Calculated properties

At the r2SCAN+SOC level, Hf substituting for Ta (site 2 of 4) in Ta4WTiC6 (P3m1) (1 in 16) shows a density of states within about 0.4 eV of the Fermi level of 0.300 states/eV per atom.

At the DFT (PBEsol) level, Hf5TiN6 (R32) shows a density of states within about 0.4 eV of the Fermi level of 0.275 states/eV per atom.

According to HSE06 hybrid DFT, AgCuIn$_{4}$ (P4/mmm, #123) has a density of states within about 0.4 eV of the Fermi level of 0.318 states/eV per atom.

At the r2SCAN meta-GGA level, Sc$_{2}$HfCo$_{3}$ (P4/mmm, #123) shows a density of states within about 0.4 eV of the Fermi level of 0.381 states/eV per atom, a spin polarisation near the Fermi level of 38.55 %, a highest zone-centre vibration of the computed cell of 295.7 cm⁻¹ and a largest spin moment on one atom of 1.139 μB.

At the SOGGA level, Hf$_{2}$SeS (P-3m1, #164) (with the lattice vectors of Ti$_{2}$SeS) shows a density of states within about 0.4 eV of the Fermi level of 0.395 states/eV per atom.

At the SOGGA11 level, Pt$_{3}$ZnSb$_{2}$ (Cmcm, #63) (with the lattice vectors of Pt$_{3}$BiSb$_{2}$) shows a density of states within about 0.4 eV of the Fermi level of 0.414 states/eV per atom.

At the vdW-DF-C09 level, BaSrIrO$_{4}$ (Cmmm, #65) (remark: doubtful: the cells may be in different spin or electronic states, so their differences needn't come from the stated change) shows a density of states within about 0.4 eV of the Fermi level of 0.474 states/eV per atom.

According to DFT (PBEsol), HfFe$_{6}$Zn$_{6}$ (C2/m, #12) (remark: doubtful: it relaxed to a cell whose proportions differ from the given one's by over 8%) has a density of states within about 0.4 eV of the Fermi level of 0.760 states/eV per atom, a spin polarisation near the Fermi level of -18.92 % and a largest spin moment on one atom of 2.033 μB.